Computed values

Formula & Space group & Method & Result \\
\hline
monoclinic KPbAcO$_3$ & P2$_1$/m & r2SCAN+rVV10 & electron effective mass along [010] 0.35 m_0; electron effective mass m$_e$* at 6° to [10$\bar{1}$] 0.46 m_0; electron effective mass m$_e$* at 20° to [101] 0.57 m_0 \\
hexagonal Hf$_4$GeC$_2$Bi & P$\bar{6}$m2 & r²SCAN & principal EFG component V$_{zz}$ at the Bi site -45.6 ×10²¹ V/m²; EFG asymmetry parameter η at the Bi site 0.00; Bi quadrupolar coupling constant C$_Q$ (absolute value) 465 MHz; highest zero-field quadrupole resonance frequency of the Bi nuclei 77.5 MHz \\
cubic RbNa$_2$Bi & Fm$\bar{3}$m & PBEsol & unit cell dimension a 7.967 Å; density 4.472 g/cm3; ⟨d$_{NN}$⟩ 3.450 Å; shortest interatomic distance involving Bi 3.450 Å \\
Zr3Cu3Zn8 & Immm & r²SCAN & interband contribution to ε$_2$ at 0.5 eV 80; interband contribution to ε$_2$ at 0.75 eV 48; interband contribution to ε$_2$ at 1 eV 43; interband contribution to ε$_2$ at 1.25 eV 31; interband contribution to ε$_2$ at 1.5 eV 23; interband contribution to ε$_2$ at 2 eV 16 \\